AgCuZr (#187) by r²SCAN → conventional cell volume (3 atoms) 50.69 Å³
PbTeZr (#129) by GGA-PBEsol → cell volume V (Z = 2) 149.9 Å³
Au2BaF12 (#215) by r²SCAN → volume of the unit cell (Z = 4) 1082 Å³, volume per atom 18.04 Å³
Hg3PbTe4 (#215) by LDA → unit cell volume 292.3 Å³, number of atoms in the cell 8, volume per atom 36.54 Å³
Cl9Cs3NaPu2 (#164) by r2SCAN+rVV10 → volume of the conventional unit cell (15 atoms) 488.0 Å³
B1 carborundum by GGA-PBE → cell volume V 66.66 Å³, number of formula units Z 4
Ga2NP (#156) by r²SCAN → unit cell volume (8 atoms) 124.5 Å³
Pd11V (#65) by r²SCAN → volume of the unit cell (24 atoms) 353.0 Å³
CuInSSe (#160) by GGA-PBEsol → unit-cell volume (hexagonal axes, Z = 3) 220.3 Å³
InLaPt4 (#216) by GGA-PBEsol → unit cell volume 445.5 Å³, number of formula units Z 4
Ge2LaRu (#11) by MACE-MPA-0 (machine-learned potential) → conventional cell volume 167.0 Å³, number of atoms in the cell 8
PtScY (#129) by rMS-RPBEl → volume of the conventional unit cell (Z = 2) 141.1 Å³
Au3GdO6 (#157) by HSE06 → unit cell volume 402.6 Å³, number of formula units Z 3
MnNiPt (#156) by PET-OMat-S (machine-learned potential) (remark: not the ground state) → conventional cell volume 40.87 Å³, number of atoms in the cell 3, volume per atom 13.62 Å³
matlockite-type ClFSr (#129) by PET-OMat-S (machine-learned potential) → cell volume V (6 atoms) 122.7 Å³
AgAlCu2 (#6) by r²SCAN → unit cell volume (Z = 2) 110.6 Å³